Crystal, Symmetry, System, Method, Remark, Result
ZnPtF6, R-3, Dy on Pt's site, HSE06, further charges may be stable; 4f levels left out, acceptor ionization energy (0/-) 0.68 eV; (0/-) level's depth below the conduction band minimum 3.69 eV
C14H13N5O5, No. 2, "vacancy on the oxygen sublattice (V_{O}), site 2i at 0.38 0.73 0.93", r2SCAN+rVV10 with HSE06 band edges, "Its formation energy is below zero at every Fermi level, so either the crystal takes up this defect in bulk, or a competing phase that would limit it isn't listed", (+/0) level relative to the valence band maximum 0.21 eV; donor ionization energy (+/0) 2.36 eV
HgZn2Te3, No. 9, tellurium antisite on the mercury site (Te_{Hg}), r2SCAN+rVV10 with HSE06 band edges, -, (-/2-) level relative to the valence band maximum 1.15 eV; (-/2-) level's depth below the conduction band minimum 0.29 eV
Sr2ZnBiP, No. 11, iron on the zinc site (Fe_{Zn}), r2SCAN+rVV10 with HSE06 band edges, -, acceptor ionization energy (0/-) 0.65 eV; (0/-) level's depth below the conduction band minimum 0.18 eV
ZrSnS3, Pnma, Nb on Zr's site, DD-RSH-CAM, -, (+/0) level relative to the valence band maximum 0.81 eV; donor ionization energy (+/0) 0.84 eV; acceptor ionization energy (0/-) 1.30 eV; (0/-) level's depth below the conduction band minimum 0.34 eV; (-/2-) level relative to the valence band maximum 1.57 eV; (-/2-) level's depth below the conduction band minimum 0.08 eV
NaCl-type strontia, -, vacancy on the oxygen sublattice (V_{O}), DD-RSH-CAM, further charges may be stable, (2+/+) level relative to the valence band maximum 3.14 eV; (2+/+) level's depth below the conduction band minimum 3.25 eV; (+/0) level relative to the valence band maximum 4.85 eV; donor ionization energy (+/0) 1.54 eV
monoclinic ZrO2, P21/c, N on O's site next to Si on Zr's site, r2SCAN, -, (3+/2+) level relative to the valence band maximum 1.32 eV; (2+/-) level relative to the valence band maximum 1.49 eV
ordered ZnSe0.75S0.25, No. 160, fluorine on the sulfur site (F_{S}), r2SCAN with HSE06 band edges, -, (+/-) level relative to the valence band maximum 1.86 eV; (+/-) level's depth below the conduction band minimum 0.61 eV
Hg2P2Se6, C2/c, "I on Se's site, site 8f at 0.21 0.11 0.16", DD-RSH-CAM, -, (+/-) level relative to the valence band maximum 1.59 eV; (+/-) level's depth below the conduction band minimum 0.54 eV
BaCu2GeS4, No. 152, cobalt on the copper site (Co_{Cu}), HSE06, -, (+/0) level relative to the valence band maximum 1.01 eV; donor ionization energy (+/0) 1.38 eV
CuAu-I ordered InGaAs2, P-4m2, "Te on As's site next to a vacancy of Ga, an ordered alloy", HSE06, -, (-/2-) level relative to the valence band maximum 0.34 eV; (-/2-) level's depth below the conduction band minimum 0.29 eV
4H-SiC, P63mc, Si on C's site next to a vacancy of C, r2SCAN, Si_C–v_C can rearrange into a lower defect, (2+/+) level relative to the valence band maximum 0.77 eV; (+/0) level relative to the valence band maximum 1.02 eV; acceptor ionization energy (0/-) 2.26 eV
LaAg3P2S8, No. 15, "fluorine on the sulfur site (F_{S}), site 8f at 0.14 0.25 0.31", r2SCAN with HSE06 band edges, -, (+/-) level relative to the valence band maximum 1.43 eV; (+/-) level's depth below the conduction band minimum 1.61 eV
Na4CdU3N8, No. 166, "vacancy on the nitrogen sublattice (V_{N}), site 18h at 0.15 0.85 0.1", r2SCAN with HSE06 band edges, -, (3+/2+) level relative to the valence band maximum 0.38 eV; (3+/2+) level's depth below the conduction band minimum 1.89 eV; (2+/+) level relative to the valence band maximum 1.03 eV; (2+/+) level's depth below the conduction band minimum 1.25 eV; (+/0) level relative to the valence band maximum 1.27 eV; donor ionization energy (+/0) 1.00 eV
2H-silver aluminum oxide, -, carbon on the oxygen site (C_{O}), HSE06, -, (+/0) level relative to the valence band maximum 0.71 eV; donor ionization energy (+/0) 2.13 eV; acceptor ionization energy (0/-) 2.26 eV; (0/-) level's depth below the conduction band minimum 0.58 eV
Ba2GeO4, P21/c, "O vacancy, site 4e at 0.15 0.18 0.14", DD-RSH-CAM, -, (2+/0) level relative to the valence band maximum 4.17 eV; (2+/0) level's depth below the conduction band minimum 3.39 eV
Ba2Nb2O7, Cmc21, interstitial H, r2SCAN with HSE06 band edges, -, (+/0) level relative to the valence band maximum 3.86 eV; donor ionization energy (+/0) 0.40 eV; acceptor ionization energy (0/-) 3.99 eV; (0/-) level's depth below the conduction band minimum 0.26 eV
corundum (aluminium oxide), -, magnesium on the aluminum site complexed with magnesium on the aluminum site (Mg_{Al}–Mg_{Al}), PBE0, -, (+/0) level relative to the valence band maximum 0.55 eV; acceptor ionization energy (0/-) 1.23 eV; (-/2-) level relative to the valence band maximum 1.69 eV
Bi3InO6, No. 148, "iron on the indium site (Fe_{In}), site 3a at 0 0 0", r2SCAN with HSE06 band edges, further charges may be stable, (2+/+) level relative to the valence band maximum 0.86 eV; (2+/+) level's depth below the conduction band minimum 2.52 eV; (+/0) level relative to the valence band maximum 1.00 eV; donor ionization energy (+/0) 2.39 eV; acceptor ionization energy (0/-) 2.51 eV; (0/-) level's depth below the conduction band minimum 0.88 eV
ZnPdF6, No. 148, lithium on the zinc site (Li_{Zn}), DD-RSH-CAM, further charges may be stable, acceptor ionization energy (0/-) 2.20 eV; (0/-) level's depth below the conduction band minimum 4.51 eV
RhSF, No. 156, phosphorus on the sulfur site (P_{S}), DD-RSH-CAM, -, (+/0) level relative to the valence band maximum 0.18 eV; donor ionization energy (+/0) 2.20 eV; acceptor ionization energy (0/-) 1.35 eV; (0/-) level's depth below the conduction band minimum 1.03 eV
olivine-type Mg2SiS4, -, "vacancy on the sulfur sublattice (V_{S}), site 8d at 0.17 0.52 0.25", r2SCAN with HSE06 band edges, further charges may be stable, (2+/+) level relative to the valence band maximum 1.38 eV; (2+/+) level's depth below the conduction band minimum 2.65 eV; (+/0) level relative to the valence band maximum 1.73 eV; donor ionization energy (+/0) 2.30 eV
calcium silicon nitride (CaSiN2), No. 61, "vacancy on the silicon sublattice (V_{Si}), site 8c at 0.18 0.23 0.44", HSE06, -, (4+/3+) level relative to the valence band maximum 1.39 eV; (4+/3+) level's depth below the conduction band minimum 3.36 eV
CaAgSbTe3, No. 11, "vacancy on the tellurium sublattice (V_{Te}), site 2e at 0.74 0.25 0.99", HSE06, further charges may be stable, (2+/0) level relative to the valence band maximum 0.47 eV; (2+/0) level's depth below the conduction band minimum 0.74 eV
Ca5Ge3O11, No. 2, "lithium on the calcium site (Li_{Ca}), site 2i at 0.07 0.45 0.75", DD-RSH-CAM, -, (+/0) level relative to the valence band maximum 2.02 eV; donor ionization energy (+/0) 5.13 eV; acceptor ionization energy (0/-) 2.52 eV; (0/-) level's depth below the conduction band minimum 4.63 eV
ordered Hf0.5Zr0.5O2, No. 7, "tungsten on the hafnium site complexed with yttrium on the hafnium site (W_{Hf}–Y_{Hf}), an ordered alloy", HSE06, -, (+/0) level relative to the valence band maximum 3.25 eV; donor ionization energy (+/0) 2.33 eV; acceptor ionization energy (0/-) 3.67 eV; (0/-) level's depth below the conduction band minimum 1.92 eV; (-/2-) level relative to the valence band maximum 4.82 eV; (-/2-) level's depth below the conduction band minimum 0.76 eV
Bi2OS2, No. 129, "bismuth antisite on the sulfur site (Bi_{S}), site 2c at 0.25 0.25 0.39", r2SCAN+rVV10 with HSE06 band edges, further charges may be stable, (3+/-) level relative to the valence band maximum 0.86 eV; (3+/-) level's depth below the conduction band minimum 0.42 eV
lanthanum diarsenide (LaAs2), No. 14, "tellurium on the arsenic site (Te_{As}), site 4e at 0.46 0.15 0.67", HSE06, -, (+/0) level relative to the valence band maximum 0.39 eV; donor ionization energy (+/0) 0.01 eV
rhombohedral barium titanium oxide, -, vacancy on the barium sublattice (V_{Ba}), r2SCAN with HSE06 band edges, -, (2+/+) level relative to the valence band maximum 0.76 eV; (2+/+) level's depth below the conduction band minimum 3.21 eV
ordered Mg0.5Hg0.5Te, No. 122, vacancy on the magnesium sublattice (V_{Mg}), r2SCAN+rVV10 with HSE06 band edges, further charges may be stable, (2+/0) level relative to the valence band maximum 0.32 eV; (2+/0) level's depth below the conduction band minimum 1.31 eV; acceptor ionization energy (0/-) 0.64 eV; (0/-) level's depth below the conduction band minimum 0.99 eV; (-/2-) level relative to the valence band maximum 0.64 eV; (-/2-) level's depth below the conduction band minimum 0.99 eV
monoclinic gallia, -, fluorine on the oxygen site complexed with tin on the gallium site (F_{O}–Sn_{Ga}), HSE06, -, (2+/0) level relative to the valence band maximum 3.79 eV; (2+/0) level's depth below the conduction band minimum 0.39 eV
tetragonal palladium(II) sulfide, -, arsenic on the sulfur site (As_{S}), r2SCAN with HSE06 band edges, -, (+/0) level relative to the valence band maximum 0.74 eV; donor ionization energy (+/0) 0.11 eV; acceptor ionization energy (0/-) 0.85 eV; (0/-) level's depth below the conduction band minimum 0.01 eV